crystal & symmetry & theory & closest Ti–N contact distance [angstrom] & closest Ti–C contact distance [angstrom] \\
\hline
Ti8CN3 & C2/m & r²SCAN & 2.09 & 2.10 \\